r2SCAN meta-GGA predicts that KSbTe2 (R3m) has a conventional cell volume (hexagonal axes) of 432.8 Å³, a number of atoms in the cell of 12 and a volume per atom of 36.07 Å³.
r2SCAN+rVV10 predicts that MoAs$_2$O$_6$ (#42) has a conventional cell volume (36 atoms) of 481.7 Å³.
PET-OMAD-S (machine-learned potential) gives BiAgCs$_2$Br$_6$ (#123) a cell volume V of 362.5 Å³ and a number of formula units Z of 1.
PET-OMat-S (machine-learned potential) predicts that Cd3Se2Te (Cc) has a unit cell volume of 766.4 Å³ and a number of formula units Z of 4.
DFT (PBEsol) predicts that NiBa$_2$Si$_3$ (#25) has a unit cell volume of 142.6 Å³, a number of formula units Z of 1 and a volume per atom of 23.77 Å³.
PET-OMat-S (machine-learned potential) predicts that TiSnHfN$_3$ (#107) has a volume of the unit cell (Z = 2) of 143.5 Å³.
r2SCAN+U gives RbTiF5 (P63/m) a unit cell volume of 234.5 Å³, a number of atoms in the cell of 14 and a volume per atom of 16.75 Å³.
HISS gives TiPbH$_4$ (#166) a unit cell volume (hexagonal axes, 18 atoms) of 197.4 Å³.
DFT (PBEsol) predicts that CaCu5-type Ni$_5$La has a unit cell volume of 82.29 Å³, a number of atoms in the cell of 6 and a volume per atom of 13.71 Å³.
mBEEF predicts that Au$_2$Ag$_2$CaSrSi$_4$ (#21) has a unit cell volume of 383.6 Å³ and a number of formula units Z of 2.
r2SCAN meta-GGA gives GaPt$_2$Sc$_2$Ge$_3$ (#8) a conventional cell volume of 278.4 Å³ and a number of formula units Z of 2.
HSE06 hybrid DFT gives SnMn$_3$ (#225) (remark: not the ground state; doubtful) a cell volume V of 289.7 Å³ and a number of atoms in the cell of 16.
PET-MAD-S 1.6 (machine-learned potential) predicts that BeCd$_3$S$_3$Se (#156) has a conventional cell volume of 186.7 Å³, a number of atoms in the cell of 8 and a volume per atom of 23.34 Å³.
rVV10 predicts that Zr$_2$PS$_2$ (#12) has a unit cell volume (Z = 2) of 213.2 Å³.
DFT (PBEsol) predicts that Ag$_6$Sc$_2$Mg$_3$Ca (#107) has a volume of the conventional unit cell (24 atoms) of 465.7 Å³ and a volume per atom of 19.40 Å³.
HSE06 hybrid DFT gives Nb3Cr (P4/mmm) a volume of the unit cell of 64.81 Å³, a number of formula units Z of 1 and a volume per atom of 16.20 Å³.
r2SCAN+D3(BJ) predicts that Sn$_2$S$_3$Se (#12) has a conventional cell volume of 578.3 Å³ and a number of atoms in the cell of 24.
r2SCAN meta-GGA gives 2-MnP$_4$ a unit cell volume (Z = 2) of 145.0 Å³.
r2SCAN meta-GGA predicts that GdOF (Cmme) has a cell volume of 146.9 Å³, a number of formula units Z of 4 and a volume per atom of 12.24 Å³.
r2SCAN meta-GGA predicts that CsLi4GaO4 (C2) has a volume of the conventional unit cell of 477.2 Å³, a number of formula units Z of 4 and a volume per atom of 11.93 Å³.
DFT (PBEsol) predicts that SnAu$_2$BaSe$_3$S (#1) has a cell volume (Z = 1) of 219.7 Å³ and a volume per atom of 27.46 Å³.
r2SCAN+rVV10 gives C$_{28}$H$_{28}$Cu$_2$I$_2$N$_6$S$_2$ (#2) a unit cell volume (Z = 1) of 741.2 Å³.
HSE06 hybrid DFT gives ZnMg$_2$O$_3$ (#164) a unit cell volume of 56.64 Å³, a number of formula units Z of 1 and a volume per atom of 9.440 Å³.
PBEsol+D3 gives KRbCsSb (#216) a volume of the conventional unit cell (Z = 4) of 632.8 Å³.